Al10Ru2Ca (Cmcm) was studied in DFT (r2SCAN), where its energy above hull equals 0.0 meV/atom, its cohesive energy equals 4.39 eV/atom, its states at Fermi level equals 0.31 per eV per atom, its unenhanced Sommerfeld coefficient equals 9.4 mJ/(mol K²) and its density equals 4.03 g/cm³.

Ca2SbI (R-3m) was studied in PET-OMAD-S (machine-learned potential), where its entropy at 298.15 K equals 177.64 J/(mol K).

Within PBEsol+DMFT, AgRh7 (Fm-3m) is found to have an electronic heat capacity coefficient γ of 39.560 mJ/(mol K²).

Rh2YB (Cmcm) was studied in DFT (r2SCAN), where its energy above hull equals 0.0 meV/atom, its cohesive energy equals 6.12 eV/atom, its states at Fermi level equals 0.28 per eV per atom, its unenhanced Sommerfeld coefficient equals 2.64 mJ/(mol K²) and its density equals 8.35 g/cm³.

Within DFT (r2SCAN), AlZnAgF6 (P-31c) is found to have an isochoric heat capacity (50 K) of 44.1 J/(mol K), an isochoric heat capacity (100 K) of 91.8 J/(mol K), an isochoric heat capacity (200 K) of 154.8 J/(mol K), an isochoric heat capacity (298 K) of 185.4 J/(mol K), an isochoric heat capacity (600 K) of 213.3 J/(mol K) and an isochoric heat capacity (1000 K) of 220.5 J/(mol K).

GaCoFeMn (Pmmm) was studied in DFT (r2SCAN), where its energy above hull equals 57 meV/atom, its cohesive energy equals 4.04 eV/atom, its states at Fermi level equals 0.49 per eV per atom, its unenhanced Sommerfeld coefficient equals 4.64 mJ/(mol K²) and its density equals 8.01 g/cm³.

Within DFT (r2SCAN), SrCaCu2 (Amm2) is found to have an energy above hull of 32 meV/atom, a cohesive energy of 2.98 eV/atom, a states at Fermi level of 0.56 per eV per atom, an unenhanced Sommerfeld coefficient of 5.28 mJ/(mol K²) and a density of 4.07 g/cm³.

Within PBEsol+DMFT, TiHf2C2 (C2/m) is found to have an electronic heat capacity coefficient γ of 4.720 mJ/(mol K²).

Within PBEsol+DMFT, Li3Ru (P63/mmc) (on the lattice of Mg3Ru) is found to have an electronic heat capacity coefficient γ of 45.24 mJ/(mol K²).

Zn3PdY3 (Imm2) was studied in DFT (r2SCAN), where its energy above hull equals 52 meV/atom, its cohesive energy equals 3.50 eV/atom, its states at Fermi level equals 0.77 per eV per atom, its unenhanced Sommerfeld coefficient equals 12.74 mJ/(mol K²) and its density equals 6.12 g/cm³.

Cd2Sn2Sb3As (C2) was studied in r²SCAN+rVV10, where its isochoric heat capacity (50 K) equals 91.2 J/(mol K), its isochoric heat capacity (100 K) equals 151.2 J/(mol K), its isochoric heat capacity (200 K) equals 184.8 J/(mol K), its isochoric heat capacity (298 K) equals 192.8 J/(mol K), its isochoric heat capacity (600 K) equals 197.6 J/(mol K) and its isochoric heat capacity (1000 K) equals 199.2 J/(mol K).

Within DFT (PBEsol), GaB2NP2 (P3m1) is found to have an entropy at 298.15 K of 75.42 J/(mol K).